Simulation summary

* RbSr2Th2Ti4VO16 in P21/c: r2SCAN highest magnetic moment on any atom 1.26 μB, μ_0M_s 0.00 T, min(E_non-FM) − E_FM -37 meV per magnetic atom